crystal; space group; method; remark; result
Al3NP2; P3m1, trigonal; revPBE; -; cell volume V (Z = 1) 105.0 Å³
Bi2S3 (bismuth sulfide); C2/m, monoclinic; vdW-DF-C09; -; unit cell volume (Z = 2) 255.7 Å³
PdAu4; C2/m, monoclinic; EAM (force field); -; "conventional cell volume 165.2 Å³; number of atoms in the cell 10"
Ba2ZrS2Te2; I4/mmm; PBEsol; -; "conventional cell volume 426.1 Å³; number of atoms in the cell 14"
GaAl2As3; P3m1, trigonal; PET-OMAD-S (machine-learned potential); -; "cell volume 137.1 Å³; number of formula units Z 1"
SrSi2 (strontium disilicide); R-3m, rhombohedral; r2SCAN; -; conventional cell volume (hexagonal axes, Z = 6) 434.8 Å³
perovskite calcium metaplumbate; -; r2SCAN; -; cell volume V (Z = 4) 273.6 Å³
HfV3C4; R-3m, rhombohedral; r2SCAN; -; "unit cell volume (hexagonal axes) 234.3 Å³; number of atoms in the cell 24; volume per atom 9.761 Å³"
TiWAlC; P-3m1; PBE; -; "cell volume 108.2 Å³; number of formula units Z 2"
K3Bi3Te2SSe3; Cm, monoclinic; PET-MAD-S 1.6 (machine-learned potential); -; unit cell volume (Z = 2) 774.6 Å³
scheelite-type NH4ReO4; -; r2SCAN+rVV10; -; "volume of the conventional unit cell 432.4 Å³; number of atoms in the cell 40"
InTlBi2; P3m1, trigonal; PBEsol; -; "conventional cell volume 156.3 Å³; number of atoms in the cell 4"
MgBeHg4S6; Cm; HSE06; -; "unit cell volume (24 atoms) 551.3 Å³; volume per atom 22.97 Å³"
NbMoHf2O8; C222, orthorhombic; r2SCAN; -; "conventional cell volume 325.5 Å³; number of formula units Z 2; volume per atom 13.56 Å³"
Ru3Ni2Cu; P4mm, tetragonal; PBEsol; -; "cell volume V 73.10 Å³; number of atoms in the cell 6"
LaLuO3; Pm-3m; SevenNet-0 (machine-learned potential); -; "unit-cell volume 75.45 Å³; number of formula units Z 1"
Mg2Pb2TeSSe2; P-1, triclinic; PBEsol; -; "unit cell volume 399.3 Å³; number of atoms in the cell 16"
Ti4SnSe6Te4; P3m1; rev-vdW-DF2; -; "unit cell volume 369.1 Å³; number of formula units Z 1"
Sc3AlB2N6; Cm, monoclinic; PET-MAD-S 1.6 (machine-learned potential); -; "unit cell volume 254.5 Å³; number of formula units Z 2; volume per atom 10.61 Å³"
BiCu2InO4; P2/m, monoclinic; MACE-MPA-0 (machine-learned potential); -; "volume of the conventional unit cell (8 atoms) 125.9 Å³; volume per atom 15.74 Å³"
InSc2AlO6; Cm, monoclinic; r2SCAN; -; "unit cell volume 231.8 Å³; number of formula units Z 2"
AgMgF3; R-3c, rhombohedral; r2SCAN+rVV10; -; unit cell volume (hexagonal axes, 30 atoms) 350.7 Å³
Hf2ZrTi3Sn3; Amm2, orthorhombic; r2SCAN+SOC; -; volume of the unit cell (18 atoms) 369.7 Å³
HfGeSe; P4/nmm; r2SCAN; -; volume of the unit cell (6 atoms) 112.6 Å³
sulvanite-type copper tantalum selenide; P-43m, cubic; r2SCAN; -; "unit cell volume (Z = 1) 182.0 Å³; volume per atom 22.75 Å³"
TlCdSb; Pnma; PBEsol; doubtful: it relaxed to a cell whose proportions differ from the given one's by over 8%; "unit cell volume 334.0 Å³; number of formula units Z 4; volume per atom 27.83 Å³"
WMoGe2Si2; Cm, monoclinic; PET-OMAD-S (machine-learned potential); -; "conventional cell volume 169.0 Å³; number of atoms in the cell 12"
SrCa4Ni5B5N5; P4/n, tetragonal; r2SCAN+rVV10; -; "unit cell volume 474.0 Å³; number of formula units Z 2"
CaTaN2; P63/mmc; r2SCAN+rVV10; -; unit cell volume (8 atoms) 95.04 Å³
TiNbRu2; P4/mmm; PBE; -; "unit cell volume 60.94 Å³; number of atoms in the cell 4"
ZrTi6Sb6; P6/mmm, hexagonal; r2SCAN; -; "unit cell volume (13 atoms) 259.7 Å³; volume per atom 19.98 Å³"
Zn3SnHg2S6; P1; PBEsol; -; "conventional cell volume (12 atoms) 275.2 Å³; volume per atom 22.93 Å³"